compound & space group & system & method & remark & result & measured \\
\hline
NiPd2O3 & Cm & - & r2SCAN+U & - & magnetic moment 0.02 μB per atom & - \\
KPuVBr6 & P-31c & - & r2SCAN+U+rVV10 & - & magnetic moment 0.89 μB per atom & - \\
Sr2RhGa3 & P63/mmc & - & DFT (r2SCAN) & - & average Bader volume per Sr atom 18.8 Å3; average Bader volume per Rh atom 24.2 Å3; average Bader volume per Ga atom 22.1 Å3 & - \\
ZrNbGe2Sb2 & P4mm & - & DFT (r2SCAN) & - & reflectivity for light of wavelength 450 nm 55 %; reflectivity for light of wavelength 550 nm 52 %; reflectivity for light of wavelength 633 nm 50 %; reflectivity for light of wavelength 650 nm 50 % & - \\
film of Li2CeN2(0001) [P-3m1] on MgCl2(0001) [P-3m1] & - & - & r2SCAN+rVV10 with HSE06 band edges & - & VBO (Li2CeN2 − MgCl2) 5.84 eV; CBO (Li2CeN2 − MgCl2) 1.52 eV & - \\
BaAgAu2In & I-4m2 & - & DFT (r2SCAN) & - & electronic density of states at the Fermi level N(EF) 0.35 per eV per atom & - \\
LaTc2Al2B & P4/mmm & - & DFT (r2SCAN) & - & plasma frequency ωp 3.20 eV; root mean square (RMS) electron velocity on the Fermi surface 3.57 ×10⁵ m/s; ρ0λ product 19.0 ×10⁻¹⁶ Ω m²; ħω_p,min 3.14 eV; largest intraband plasma frequency 3.23 eV; product of resistivity and electron mean free path along the most favourable axis 17.1 ×10⁻¹⁶ Ω m² & - \\
ordered Ta0.5Nb0.5Al & P4/mmm & - & DFT (r2SCAN) & - & V/N 16.6 A^3/atom & - \\
ordered Zr0.75Ti0.25 & Imm2 & - & DFT (r2SCAN) & - & bandwidth of hyperbolic dispersion 0.00 eV; ⟨ε2^inter⟩ (800–2500 nm) 48 & - \\
Ag8GeTe6 & P1 & - & r2SCAN+rVV10 & - & calculated band gap 0.10 eV & Ag8GeTe6 (F-43m): optical gap 0.47 eV (295 K, absorption edge) \\
Sc4Mg5Zr4 & I4/m & - & DFT (r2SCAN) & - & calculated band gap 0.00 eV & - \\
AgNO3 & R3m & - & DFT (r2SCAN) & - & spontaneous polarization Ps 17.4 μC cm⁻²; ferroelectric switching barrier (upper bound) 8.8 meV per atom; polar double-well depth (upper bound) -8.8 meV per atom; energy of the nonpolar reference structure relative to the polar phase -8.8 meV per atom & - \\
BiTa2O6F & Imma & - & DFT (r2SCAN) & - & Δa/a0 in percent at a ΔV/V0 of 1% 0.26; percent change in lattice parameter b per 1% change in volume 0.35; relative change in cell parameter c (%) for a relative volume change of 1% 0.39 & - \\
InAs & - & temperature: 300 & Boltzmann equation in the hybrid HSE06 & - & HSE06-BTE ⟨κl⟩ at 300 K 27.98 W m-1 K-1; lowest directional lattice thermal conductivity at 300 K from the Boltzmann transport equation with HSE06 27.98 W m-1 K-1; κL anisotropy (max/min) at 300 K from the HSE06 phonon BTE 1.00; average fractional linewidth Γ/ω at T = 300 K from the HSE06 phonon BTE 1.00 %; relative weight of the Wigner coherence term in κ_lat at 300 K (BTE with the HSE06 hybrid functional) 1.00 % & thermal conductivity 0.27 W/(cm K) (cubic, 300 K) \\
Ba2Cu2P2Te2O13 & C2/c & - & DFT (r2SCAN) & - & elastic constant C11 191 GPa; elastic constant C12 40.7 GPa; elastic constant C13 57.9 GPa; elastic constant C22 61.8 GPa; elastic constant C23 32.5 GPa; elastic constant C33 149 GPa & - \\
Ba3Sc2Ge4O14 & C2 & - & DFT (r2SCAN) & - & elastic constant C11 146 GPa; elastic constant C12 70.5 GPa; elastic constant C13 64.4 GPa; elastic constant C22 155 GPa; elastic constant C23 65.6 GPa; elastic constant C33 157 GPa & - \\
L12 TiRh3 & - & - & DFT (PBEsol) & without LO-TO splitting & highest-frequency Γ mode without LO–TO splitting 224 1/cm & - \\
Na2HfReO6 & I4/m & - & hybrid DFT (HSE06) & - & largest sphere-integrated Re moment magnitude 0.45 μ_B & - \\
Ca2Sn3As & Cm & - & HISS & - & calculated band gap 0.00 eV & - \\
elpasolite Cs2LiGdBr6 & - & - & r2SCAN+rVV10 & - & hull distance 0.0 meV per atom; atomization energy per atom 3.72 eV/atom; crystallographic density Dx 4.53 g/cm3 & - \\
Y2SnSe4 & C2/m & - & r2SCAN with spin–orbit coupling & - & r2SCAN+SOC band gap 0.91 eV & - \\
V5Rh4Pd & P4/mmm & - & r2SCAN with spin–orbit coupling & - & magnetic anisotropy constant K 0.099 MJ/m³; E_MCA 0.042 meV per magnetic atom & - \\
FeSc2VO6 & P1 & - & hybrid DFT (HSE06) & - & largest sphere-integrated Fe moment magnitude 3.38 μ_B; largest sphere-integrated V moment magnitude 0.75 μ_B & - \\
Fe2Pd8As & C2/m & - & DFT (r2SCAN) & - & Vzz at the Fe nucleus -2.02 ×10²¹ V/m²; asymmetry parameter η of the Fe EFG tensor 0.07; Vzz at the As nucleus -6.53 ×10²¹ V/m²; asymmetry parameter η of the As EFG tensor 0.73; magnitude of CQ(As) 49.1 MHz; maximum arsenic nuclear quadrupole resonance (NQR) frequency 26.6 MHz & - \\